melt-quenched amorphous Sr0.51Si0.49O1.01N0.32
functional: DFT (r2SCAN)
remark: a learned potential made the glass
formation energy per atom: -2.666 eV atom⁻¹

melt-quenched amorphous SrO/Y2O3-doped SiO2 (10.6 mol% SrO and 5.8 mol% Y2O3)
functional: DFT (r2SCAN)
remark: a learned potential made the glass
formation energy per atom: -3.055 eV atom⁻¹

melt-quenched amorphous S56Si20Ge18Sb6
functional: r²SCAN+D3
remark: a learned potential made the glass
formation energy per atom: -0.415 eV atom⁻¹

melt-quenched amorphous Se46Ge37As17
functional: r²SCAN+D3
remark: a learned potential made the glass
formation energy per atom: -0.087 eV atom⁻¹